Calculated properties

When MgNbPd6 (space group P4/mmm) is calculated with r2SCAN, the bulk modulus B is 171 GPa.
When Ti2W7 (space group P-3m1) is calculated with r2SCAN, the bulk modulus B is 265 GPa.
When La4TaN5 (space group I4) is calculated with r2SCAN, the bulk modulus B is 123 GPa.
When NiMo2O7 (space group P-3) is calculated with r²SCAN+U+rVV10, the bulk modulus B is 67 GPa.
We ran r2SCAN on Cs3AuSi4 (space group Pmmn) and found that its bulk modulus B is 20 GPa.
We ran PET-MAD-S 1.6+D3(BJ) (machine-learned potential) on Hf4N4At3Br (space group Fmm2) and found that its bulk modulus B is 43 GPa.
When La3AlS6 (space group Cmc2_1) is calculated with r²SCAN+rVV10, the bulk modulus B is 64 GPa.
We ran r2SCAN on Sc5Si3 (space group I4/mcm) and found that its bulk modulus B is 88 GPa.
When ZnGaSbTe (space group R3m) is calculated with r²SCAN+rVV10, the bulk modulus B is 54 GPa.
When Mg2NiCu3 (space group R-3m) is calculated with PET-OMat-S (machine-learned potential), the bulk modulus B is 100 GPa.
When YMnNi4 (space group Cmmm) is calculated with r2SCAN, the bulk modulus B is 144 GPa.
When Ti2SnS2Se4 (space group P3m1) is calculated with rVV10, the bulk modulus B is 37 GPa.
When Mn3IrCu2 (space group C2/m) is calculated with r2SCAN, the bulk modulus B is 143 GPa.
When La4As2PS (space group P2/m) is calculated with r²SCAN+rVV10, the bulk modulus B is 77 GPa.
We ran r2SCAN on Zr4TaGa3 (space group I4/mcm) and found that its bulk modulus B is 126 GPa.
We ran r²SCAN+U on SrFe(PO4)F2 (space group P2_1/c) and found that its bulk modulus B is 94 GPa.